Zn7GeS8H8Cl8 (space group P1, triclinic), (1-11)-oriented surface by r2SCAN -> surface energy 0.24 J/m²